DFT results

| Crystal | Symmetry | Functional | Result |
|---|---|---|---|
| CeLaCd3Pb3 | P-4m2 | DFT (PBEsol) | volume of the conventional unit cell (Z = 1) 207.7 Å³ |
| AgNiSn2 | P-3m1 | PET-OMat-S (machine-learned potential) | unit-cell volume 81.78 Å³; number of atoms in the cell 4 |
| LiTmHfSe4 | P4122 | r2SCAN+rVV10 | unit-cell volume 702.0 Å³; number of atoms in the cell 28 |
| Sc2Au2Ag3 | C2/m | PET-MAD-S 1.6 (machine-learned potential) | volume of the unit cell (14 atoms) 255.3 Å³ |
| Cu2CdO4 | I41/a | DFT (r2SCAN) | unit-cell volume (Z = 4) 298.5 Å³ |
| BeHgS2 | R3m | DFT (PBEsol) | volume of the conventional unit cell (hexagonal axes, Z = 3) 232.2 Å³; volume per atom 19.35 Å³ |
| AgAuO2 | Pmmm | DFT (r2SCAN) | unit-cell volume (Z = 1) 60.58 Å³ |
| olivine-type CaMnGeO4 | - | r2SCAN+U | unit-cell volume 377.2 Å³; number of formula units Z 4 |
| Co3Rh | R-3m | MACE-MPA-0 (machine-learned potential) | unit-cell volume (hexagonal axes, 12 atoms) 144.5 Å³ |
| V2SiN2S2 | P-6m2 | DFT (r2SCAN) | unit cell volume (Z = 1) 80.78 Å³ |
| zinc silicon nitride | R-3m | DFT (PBE) | unit cell volume (hexagonal axes) 105.7 Å³; number of formula units Z 3 |
| Cd3HgS4 | Amm2 | MS2 | unit cell volume (16 atoms) 409.5 Å³ |
| LiNiWCl6 | P2221 | r2SCAN+U+rVV10 | unit cell volume 401.2 Å³; number of formula units Z 2 |
| BaSrFe4 | C2221 | DFT (PBE) | conventional cell volume 515.0 Å³; number of formula units Z 4 |
| Ba2B6O9(OH)4 | P21 | DFT (r2SCAN) | unit cell volume (50 atoms) 496.5 Å³ |
| AlIrI2Br4 | C2/c | r2SCAN+rVV10 | conventional cell volume (Z = 4) 929.9 Å³; volume per atom 29.06 Å³ |
| Zr7N6H2 | R-3m | DFT (r2SCAN) | cell volume V (hexagonal axes, Z = 3) 515.7 Å³; volume per atom 11.46 Å³ |
| Fe2PtPd3Ni2 | Amm2 | EAM (force field) | unit cell volume (Z = 2) 209.3 Å³ |
| InN | F-43m | PET-OMAD-S (machine-learned potential) | conventional cell volume (Z = 4) 124.3 Å³; volume per atom 15.54 Å³ |
| LiCaGe2 | Pnma | DFT (PBEsol) | cell volume 326.9 Å³; number of formula units Z 4; volume per atom 20.43 Å³ |
| simple cubic antimony | - | PBE+D3(BJ) | cell volume V 28.83 Å³; number of atoms in the cell 1 |
| NaKInGaF6 | F-43m | MS1 | volume of the conventional unit cell 589.4 Å³; number of formula units Z 4 |
| tetragonal gamma-lithium aluminate | - | HSEsol | volume of the unit cell (16 atoms) 163.4 Å³; volume per atom 10.21 Å³ |
| Pd4AuCu | P4/mmm | EAM (force field) | unit cell volume (6 atoms) 88.22 Å³ |
| Ge3Se4 | P-3 | r2SCAN+rVV10 | volume of the conventional unit cell (42 atoms) 1115 Å³; volume per atom 26.55 Å³ |
| SCBO | I-42m | DFT (r2SCAN) | cell volume 541.2 Å³; number of formula units Z 4 |
| NiFe | R-3m | EAM (force field) | conventional cell volume (hexagonal axes) 67.43 Å³; number of formula units Z 3 |
| lithium hexafluorophosphate | R3 | DFT (r2SCAN) | volume of the unit cell (hexagonal axes) 498.2 Å³; number of formula units Z 6 |
| BaAlGaTe4 | P-42m | N12 | cell volume 484.1 Å³; number of formula units Z 2 |
| LaZn3C2 | P6/mmm | WC | unit cell volume (Z = 1) 80.57 Å³ |
| RhCu3 | Cmme | DFT (PBE) | unit cell volume (16 atoms) 205.2 Å³ |
| cubic barium metaplumbate | Pm-3m | DFT (PBEsol) | conventional cell volume 78.55 Å³; number of atoms in the cell 5; volume per atom 15.71 Å³ |